DFT results

formula & symmetry & method & result \\
\hline
InSc2C MAX phase & - & r2SCAN & occupied C 2p band center relative to the Fermi level -2.01 eV \\
Ta8VC4S8 & R-3m & r2SCAN & occupied S 3p band center relative to the Fermi level -4.19 eV \\